Calculated properties

Co7Rh2Ru3 (P3m1, trigonal); r2SCAN; cell volume: 146.6 Å³; number of atoms in the cell: 12
PdBaSb (I4_1md, tetragonal); r2SCAN+rVV10; volume of the unit cell (Z = 4): 349.9 Å³
GaN (Pbca, orthorhombic); r2SCAN; cell volume V: 734.7 Å³; number of atoms in the cell: 64
V3Al (Cmcm); r2SCAN; cell volume (Z = 4): 219.1 Å³
In4NPAs2 (R3m, rhombohedral); r2SCAN; conventional cell volume (hexagonal axes): 585.0 Å³; number of formula units Z: 3
Mg3Na2C9Cl8 (P-3m1, trigonal); r2SCAN+rVV10; cell volume: 763.4 Å³; number of formula units Z: 2; volume per atom: 17.35 Å³
trirutile Ta2ZnO6; MACE-MPA-0 (machine-learned potential); volume of the conventional unit cell (Z = 2): 214.0 Å³
MnTiSr2O6 (P4/mmm, tetragonal); PET-OMat-S (machine-learned potential) (remark: not the ground state); unit cell volume (10 atoms): 119.5 Å³
PbMn3 (Pm-3m, cubic); HSE06 (remark: not the ground state); conventional cell volume: 81.26 Å³; number of formula units Z: 1; volume per atom: 20.31 Å³
AgCo2Zr3 (P4/mmm, tetragonal); r2SCAN; unit-cell volume: 103.3 Å³; number of atoms in the cell: 6; volume per atom: 17.22 Å³
fcc Li; LDA; volume of the conventional unit cell (4 atoms): 75.50 Å³
HfSc2PbO6 (R3, rhombohedral); MACE-MPA-0 (machine-learned potential); cell volume V (hexagonal axes): 402.4 Å³; number of atoms in the cell: 30
NiCo3 (P-6m2, hexagonal); LDA; conventional cell volume: 40.06 Å³; number of atoms in the cell: 4
ordered Sc0.75Ga0.25N (C2/m, monoclinic); PBEsol; unit cell volume: 172.1 Å³; number of atoms in the cell: 16
Ba2GeO2Te2 (P2_1/m, monoclinic); r2SCAN+rVV10; unit-cell volume (Z = 2): 363.4 Å³
Ti2Rh2GaAl (P-6m2); PBEsol; unit-cell volume: 85.99 Å³; number of formula units Z: 1